## PuHgFrSe₃ [Cmcm]
r2SCAN+rVV10 results
effective density of valence states at 300 K: 2.6e+19 per cm³
distance to the next valence band of its spin: 0.05 eV
distance to the valence top of the other spin: 1.17 eV

## MoSn₂KF₈ [P-1]
r2SCAN+U results
effective density of valence states at 300 K: 6.1e+19 per cm³
distance to the next valence band of its spin: 0.29 eV
distance to the valence top of the other spin: 0.18 eV